Formula & Symmetry & Case & Method & WF [eV] \\
\hline
(0001) C14 TiFe$_2$ surface & - & outermost layer Ti, subsurface Fe & DFT (r2SCAN) & 4.09 \\
(116) Fe$_7$Ge surface & I4/mmm & - & DFT (r2SCAN) & 4.53 \\
MnGaSi & P4/nmm & (111) surface & DFT (r2SCAN) & 4.45 \\
(221) Sc$_3$AlB surface & Pm$\bar{3}$m & - & DFT (r2SCAN) & 3.54 \\
Sc4O5 & I4/m & (100) surface & DFT (r2SCAN) & 2.79 \\
ScNi3H & Pm-3m & (111) surface, no spin & DFT (r2SCAN) & 4.36 \\
(20$\bar{1}$) Rh$_3$Te$_4$ surface & C2/m & - & r2SCAN+rVV10 & 4.75 \\
(001) Ba$_2$NiIrIn$_4$ surface & Amm2 & outermost layer half a layer of Ba, subsurface Ba and 2 In & DFT (r2SCAN) & 1.99 \\
Ca2Rh6B & Fm-3m & (111) surface, 4.7 Å film & r2SCAN+rVV10 & 3.76 \\
(001) CaTi$_8$O$_6$ surface & P2/m & - & DFT (r2SCAN) & 2.43 \\
Hf2Rh2Au & P4/mbm & (100) surface, 7.4 Å film & DFT-PBEsol & 3.97 \\
Ca5Bi3O12 & P-62m & (0001) surface, ending in Bi2O4 (out of Bi3O6) over Ca5O6 & DFT (r2SCAN) & 5.23 \\
tetragonal Pd2DySi2 & I4/mmm & (1 0 1) face, top layer Pd, then Si & DFT (r2SCAN) & 4.88 \\
(10$\bar{1}$0) Y$_4$Ag$_2$ZnAl surface & R$\bar{3}$m & d$_{slab}$ = 5.8 Å & HISS & 3.41 \\
Ti2Pd2Au & Cmcm & (010) surface & DFT-PBEsol & 4.51 \\
(110) CaMgY$_2$ surface & P4/mmm & d$_{slab}$ = 7.9 Å & DFT (r2SCAN) & 3.07 \\